Stillinger-Weber (force field) gives Hg4Zn4Se5S3 (space group P1) a shear sound speed (polycrystalline) of 1.974 km s⁻¹ and a θ_D^el of 227.7 K.

r²SCAN predicts that Al4PAs2Sb (space group I-4) has a shear sound speed (polycrystalline) of 3.457 km s⁻¹ and a θ_D^el of 397.8 K.